{"compound": "tetragonal Nb5Se4 (niobium selenide)", "space_group": "I4/m, tetragonal", "method": "DFT-r2SCAN", "conventional cell volume (18 atoms) [Å³]": 340.9}
{"compound": "MgZn2S3", "space_group": "P3m1", "method": "PBEsol+D3", "unit cell volume (Z = 1) [Å³]": 118.7}
{"compound": "cubic intermetallic NiAl", "space_group": "P2_13, cubic", "method": "DFT-r2SCAN", "unit-cell volume (8 atoms) [Å³]": 95.84}
{"compound": "Pb4SSe3", "space_group": "P4/mmm", "method": "PET-OMat-S (machine-learned potential)", "unit cell volume [Å³]": 234.5, "number of formula units Z": 1}
{"compound": "monoclinic GaCl3 (gallium chloride)", "space_group": "C2/m, monoclinic", "method": "vdW-DF2", "unit cell volume (Z = 4) [Å³]": 493.0, "volume per atom [Å³]": 30.81}
{"compound": "monoclinic intermetallic La3Ag3Al2", "space_group": "P2_1/m, monoclinic", "method": "DFT-r2SCAN", "volume of the conventional unit cell [Å³]": 811.8, "number of atoms in the cell": 32}
{"compound": "BaNiSi2", "space_group": "P21/m", "method": "PET-OMat-S (machine-learned potential)", "remark": "doubtful: this method may have relaxed the cell to another structure than the given one", "cell volume [Å³]": 164.0, "number of atoms in the cell": 8, "volume per atom [Å³]": 20.50}
{"compound": "Heusler Cu2NiSn", "method": "MACE-MPA-0 (machine-learned potential)", "cell volume V [Å³]": 222.7, "number of formula units Z": 4, "volume per atom [Å³]": 13.92}
{"compound": "cubic ordered Cs0.25Rb0.75H", "space_group": "Pm-3m, cubic", "method": "DFT-PBEsol", "volume of the conventional unit cell (8 atoms) [Å³]": 219.5}
{"compound": "Pt3Cu2Zn", "space_group": "Immm", "method": "DFT-r2SCAN", "unit cell volume [Å³]": 328.1, "number of formula units Z": 4}
{"compound": "Sc2TiGeC", "space_group": "P4/mmm", "method": "DFT-r2SCAN", "volume of the conventional unit cell (5 atoms) [Å³]": 81.39}
{"compound": "orthorhombic BaCeAuSe2S", "space_group": "Cmcm, orthorhombic", "method": "r²SCAN+rVV10", "cell volume V (24 atoms) [Å³]": 639.6}